DFT results

With PBE0, we obtain for S incorporated on the O sublattice next to Hf incorporated on the Si sublattice (SO–HfSi) in alpha-quartz SiO2 (P3_221, No. 154) a transition level above valence band (+1/0) of 2.53 eV. With hybrid DFT (HSE06), we obtain for S vacancy in Ag2BeSnS4 (I-4) a transition level above valence band (+2/0) of 0.42 eV and a transition level below conduction band (+2/0) of 1.65 eV. With DD-RSH-CAM, we obtain for Sb incorporated on the Pb sublattice (SbPb) in rhombohedral K2PbO6H6 (R-3, No. 148) a transition level above valence band (+1/-1) of 4.81 eV and a transition level below conduction band (+1/-1) of 1.17 eV. Calculations on H in an interstitial position (H_i) in tetragonal Cu2AgPS4 (I-42m, No. 121) with r²SCAN with HSE06 band edges yield a transition level above valence band (+1/-1) of 1.26 eV and a transition level below conduction band (+1/-1) of 1.27 eV.